Simulation summary

| Formula | Symmetry | Theory | Result |
|---|---|---|---|
| Bi6NbO12 | R-3 | Meep, on r2SCAN | ER of the wire-grid polarizer (WGP) at 365 nm 5.2 dB; transmission of the wire grid at 365 nm 88 % |
| CeRhIn5 | P4/mmm | rVV10 | E_form -0.41 eV per atom |
| HfZrCTe | P-3m1 | r²SCAN | 5p orbital population per Te atom (occupied states) 4.4; tellurium 5p band centre (filled states only, Fermi level at zero) -4.31 eV |
| In2(HPO3)3 | #176 | r²SCAN | electron density-of-states effective mass 0.99 m_0; NC (300 K) 2.5e+19 cm^-3; E_CB2 − E_CB1 0.66 eV; hole effective mass 29 m_0; valence-band density-of-states effective mass 34 m_0; effective density of states at the valence band edge at 300 K 5e+21 cm^-3 |